Computed values

Nb-Au-Zn-Al compound NbAuZnAl (space group Pmmm); r²SCAN; DOS(EF) (with SOC) 0.47 per eV per atom
aluminum tin selenide Al2SnSe4 (space group Cccm); HSE06; calculated minimum direct band gap 2.35 eV